Simulation summary

We ran r2SCAN on ordered Mg0.5Zn0.5S (Pmn21, #31) (remark: without LO-TO splitting) and found that its highest phonon wavenumber at q = 0 (without LO–TO splitting) is 353 cm⁻¹.